Simulation summary

MgHfNi2Bi2 (I-42d) / r²SCAN shifted to the HSE06 gap / calculated onset above band gap 0.17 eV / onset of direct absorption at 10 per μm 0.84 eV / direct absorption at 589 nm 44 per μm / efficiency of an ideal solar cell 0.5 μm thick by direct absorption 2.1 %
La6RuIr2Pd (R3) / DFT (r2SCAN) (remark: metallic, and in good metals electrons carry most of the heat) / bulk over shear modulus 2.87 / longitudinal sound speed 3.09 km/s / transverse sound speed 1.51 km/s / mean sound speed 1.69 km/s / Debye temperature 162 K / minimum lattice thermal conductivity 0.35 W/(m K)
NbW2RuN4 (P3m1) / PET-MAD-S 1.6 (machine-learned potential) / volume 10.2 Å³ per atom
Sn2Se3S (P-1) / r²SCAN+SOC (remark: The undoped crystal's own electrons and holes change the coefficient by 10 μV/K or more up to 10¹⁸ per cm³ at 600 K and up to 10¹⁹ at 900 K, and the second set's often at heavier doping and lower temperature too. Those values, of which some even have their sign reversed, hang on the gap, and on giving electrons and holes the same relaxation time. r2SCAN usually makes a gap too narrow. HSE06 gives these bands a gap of 1.06 eV) / undoped Seebeck coefficient (best conducting, 600 K) -392 μV/K / undoped Seebeck coefficient (best conducting, 900 K) -302 μV/K / undoped Seebeck coefficient (second, 600 K) -454 μV/K / undoped Seebeck coefficient (second, 900 K) -349 μV/K / undoped Seebeck coefficient (third, 600 K) -268 μV/K / undoped Seebeck coefficient (third, 900 K) -193 μV/K
interface between Hf2Ga and In2AsP(001) / DFT (r2SCAN) / interface energy -0.01 J/m²
V2CoPt8 (C2/m) / DFT (r2SCAN) / states at the Fermi level 0.78 per eV per atom
LiGe2N3 (Cmc21), at 300 K / DFT (r2SCAN) / median free path (heat carriers) 210 nm / median speed (heat carriers) 3.9 km/s / median lifetime (heat carriers) 48 ps
Ag2InGaTe2Se2 (P1) / Boltzmann equation in r²SCAN / share of the lattice thermal conductivity that is tunnelling between modes at 300 K by the Boltzmann equation in r2SCAN 8.90 % / ratio of the best direction's lattice thermal conductivity to the worst's at 300 K by the Boltzmann equation in r2SCAN 1.18 / lattice thermal conductivity in its worst direction at 300 K by the Boltzmann equation in r2SCAN 0.94 W/(m K) / mean width of the phonons, as a share of their frequency, at 300 K by the Boltzmann equation in r2SCAN 4.74 % / mean lattice thermal conductivity at 300 K by the Boltzmann equation in r2SCAN 1.01 W/(m K)
LaSc3Se6 (P21/m) / hybrid DFT (HSE06) / calculated band gap 1.05 eV
KPb3Te4 (Cmmm), (241)-oriented surface / r²SCAN+rVV10 / work function 4.55 eV
KPN2 (I-42d) / DFT (r2SCAN) / mean Bader charge (K) 0.81 e / mean Bader charge (P) 3.65 e / mean Bader charge (N) -2.23 e
MoGeSi (I4mm), H in an interstitial position / DFT (r2SCAN) / change of the cell's net moment with one H atom added 0.00 μB